Calculated properties

compound  symmetry  functional  result
L21 GdAg₂In  -  r2SCAN meta-GGA  unit cell volume 342.1 Å³; number of atoms in the cell 16
BeZnTeS  Pm  r2SCAN meta-GGA  unit cell volume (8 atoms) 167.7 Å³